[PBE] IrPtRh2Ni2Al6 in I4mm: conventional cell volume = 319.2 Å³, number of formula units Z = 2, volume per atom = 13.30 Å³
[r2SCAN] Rb3Th2NpN6 in C2/m: volume of the unit cell (Z = 2) = 463.0 Å³, volume per atom = 19.29 Å³
[PBEsol] In2CrO6 in I-42m: volume of the unit cell (Z = 2) = 220.3 Å³
[r2SCAN] Ca3Pm2UN6 in C2/m: volume of the conventional unit cell (24 atoms) = 373.0 Å³
[SevenNet-l3i5 (machine-learned potential)] Cs2Sn2Br4ClI in Amm2: unit cell volume = 822.4 Å³, number of formula units Z = 2
[PET-MAD-S 1.6 (machine-learned potential)] HfAsSb in P4/nmm: cell volume V (6 atoms) = 132.0 Å³
[r²SCAN+rVV10] La4SeS3 in Cmmm: unit cell volume = 415.4 Å³, number of formula units Z = 2
[r²SCAN+rVV10] KOH·2H2O in I4mm: volume of the unit cell = 155.2 Å³, number of atoms in the cell = 18
[SevenNet-l3i5 (machine-learned potential)] SrCa3O12 in C2: cell volume = 432.7 Å³, number of formula units Z = 2, volume per atom = 13.52 Å³
[PBEsol] LiHfPtGa in F-43m: cell volume V (16 atoms) = 242.2 Å³, volume per atom = 15.14 Å³
[HSE06] CeZnV2O8 in C2/m: unit cell volume (24 atoms) = 334.1 Å³, volume per atom = 13.92 Å³
[SevenNet-0 (machine-learned potential)] B2 TiRh in Pm-3m: unit cell volume (2 atoms) = 30.16 Å³
[SevenNet-0 (machine-learned potential)] Sr2PdHgO4 in P4/mmm: unit cell volume (8 atoms) = 151.0 Å³
[MACE-MPA-0 (machine-learned potential)] CaF2-type NiSi2: unit cell volume = 161.6 Å³, number of formula units Z = 4
[r2SCAN] vacancy-ordered double perovskite Cs2PtI6: volume of the conventional unit cell = 1547 Å³, number of formula units Z = 4, volume per atom = 42.98 Å³
[PBEsol] ordered PbS0.6Te0.4 in R-3m: cell volume (hexagonal axes) = 854.5 Å³, number of atoms in the cell = 30, volume per atom = 28.48 Å³
[MS-B86bl] Si2Ge3C in Imm2: unit-cell volume (12 atoms) = 215.8 Å³
[r²SCAN+rVV10] MgTi2Te4 in Fd-3m: unit cell volume = 1632 Å³, number of atoms in the cell = 56, volume per atom = 29.14 Å³
[r²SCAN+D3(BJ)] MgSc2Br6 in C2/m: unit-cell volume (18 atoms) = 475.6 Å³
[PBEsol] ZrSi in F-43m: volume of the unit cell = 217.6 Å³, number of atoms in the cell = 8
[r2SCAN] HfTiNi2 in P21/m: cell volume = 118.0 Å³, number of formula units Z = 2, volume per atom = 14.75 Å³
[r2SCAN] Ca3ZrO5 in C2/m: cell volume = 528.8 Å³, number of formula units Z = 4, volume per atom = 14.69 Å³
[HSE06] Mg2CdZnO4 in I-42m: unit cell volume = 205.5 Å³, number of formula units Z = 2
[rev-vdW-DF2] Sr2SI2 in P-3m1: volume of the conventional unit cell = 183.5 Å³, number of formula units Z = 1